DFT results

1. Al4P3As in No. 115: PBE electron effective mass 0.31 m_e
2. KMnS2 in No. 15: revPBE (remark: doubtful: the gap is so narrow that the bands may be inverted) electron effective mass 0.58 m_e
3. GaAlP2 in No. 115, +1% biaxial strain in the (001) plane: LDA+SOC electron effective mass 0.28 m_e
4. rock-salt CaO in Fm-3m, +1.2% biaxial strain in the (001) plane: PBEsol electron effective mass 0.55 m_e [measured: unstrained CaO (phase not stated): electron mass 0.68 m_e (700 to 800 K, polaron, Hall mobility)]
5. CdBeSSe in No. 160: PW91 electron effective mass 0.18 m_e
6. InGaAlP3 in No. 156, +0.8% uniaxial strain along [0001]: r²SCAN+D3(BJ) electron effective mass 0.15 m_e
7. CaC2-type BaO2, at 10 GPa: LDA electron effective mass 0.51 m_e
8. double perovskite Sr2NiMoO6 in No. 87, +1% uniaxial strain along [100]: r²SCAN electron effective mass 1.23 m_e